Calculations on SnTeO5 (P21/c) with r2SCAN+rVV10 yield a volume of the conventional unit cell (Z = 4) of 323.4 Å³.